Formula & Symmetry & Method & Volume of the unit cell [Å³] & Number of atoms in the cell \\
\hline
NaBiF2Cl2 & P4mm, no. 99 & DFT (PBE) & 110.3 & 6 \\